DFT results

Compound, Symmetry, Functional, Remark, Result
FePdP, No. 189, r²SCAN, -, volume of the conventional unit cell 114.8 Å³; number of atoms in the cell 9; volume per atom 12.75 Å³
Ti3Co3Ge2Si, No. 189, MACE-MPA-0 (machine-learned potential), -, unit cell volume 121.4 Å³; number of formula units Z 1
RhPtZnSn, No. 47, BLYP, -, unit cell volume (Z = 1) 68.44 Å³; volume per atom 17.11 Å³
Na2Bi2SO3, No. 44, GGA-PBE, -, conventional cell volume (16 atoms) 330.4 Å³
LiAgSe, Cmme, r2SCAN-L, -, unit cell volume 259.1 Å³; number of atoms in the cell 12
Sn3Se7, No. 2, r2SCAN+rVV10, -, volume of the unit cell (Z = 4) 1070 Å³
Nb3VS10, No. 6, r²SCAN, -, conventional cell volume 397.1 Å³; number of formula units Z 1
In3Ga2Sb5, No. 119, r²SCAN, -, unit cell volume 652.8 Å³; number of formula units Z 2; volume per atom 32.64 Å³
TiRh2Si, Fmmm, WC, -, volume of the conventional unit cell (16 atoms) 217.4 Å³
Ti3RuGa2Ge3, Pnma, r²SCAN, -, volume of the unit cell (Z = 4) 561.2 Å³
Ca2Ge2TeSe3, No. 6, GGA-PBEsol, -, unit-cell volume 200.1 Å³; number of formula units Z 1
BaSrTi2O6, No. 38, r²SCAN, -, unit cell volume 249.3 Å³; number of atoms in the cell 20
Na2InSn, P63/mmc, PBE+D3(BJ), -, cell volume (Z = 2) 227.9 Å³
Cu3Sb2, No. 224, GGA-PBEsol, -, unit-cell volume (10 atoms) 204.9 Å³
GdPdCd, No. 189, HSE, -, cell volume 201.1 Å³; number of formula units Z 3
Ti2MoAl3, P2/m, GGA-PBEsol, -, cell volume (6 atoms) 92.13 Å³
Ti2MnPt2CuGa2, No. 115, r²SCAN, -, cell volume V (8 atoms) 115.9 Å³; volume per atom 14.49 Å³
Sr2HfTiO6, I4/m, GGA-PBE, -, cell volume 261.1 Å³; number of formula units Z 2; volume per atom 13.05 Å³
InGa3O6, No. 8, GGA-PBE, -, volume of the conventional unit cell 238.4 Å³; number of formula units Z 2
KTi4Cl11, No. 1, r2SCAN+U, -, unit-cell volume (Z = 4) 1640 Å³
ZrNbRe2, No. 12, r²SCAN, -, conventional cell volume (8 atoms) 134.2 Å³; volume per atom 16.77 Å³
W2Ta, No. 139, PET-OMat-S (machine-learned potential), -, conventional cell volume (6 atoms) 100.7 Å³
CoPdMn, No. 164, MACE-MPA-0 (machine-learned potential), not the ground state, volume of the unit cell (Z = 2) 81.10 Å³; volume per atom 13.52 Å³
La6PdSn2, No. 189, r²SCAN, -, unit-cell volume (Z = 1) 291.8 Å³
Ge3Si3N8, No. 146, GGA-PBEsol, -, volume of the conventional unit cell (hexagonal axes) 437.9 Å³; number of atoms in the cell 42
Pb2InNpBr8, No. 10, r2SCAN+U, -, unit-cell volume (12 atoms) 457.9 Å³; volume per atom 38.16 Å³
Pd2AuSi4, No. 166, r²SCAN, -, cell volume V (hexagonal axes) 343.4 Å³; number of atoms in the cell 21
CuMg2AlS4, No. 82, HSE, -, conventional cell volume (16 atoms) 330.1 Å³
Ga2Al3As5, No. 8, GGA-PBEsol, -, volume of the conventional unit cell (20 atoms) 455.6 Å³
NaGaTe2, No. 122, r²SCAN, -, volume of the unit cell 541.4 Å³; number of atoms in the cell 16
Ta2MoFe, No. 225, r²SCAN, -, conventional cell volume 247.0 Å³; number of formula units Z 4
Li3PTe4, No. 121, r2SCAN+D3(BJ), -, unit-cell volume (Z = 2) 461.4 Å³; volume per atom 28.83 Å³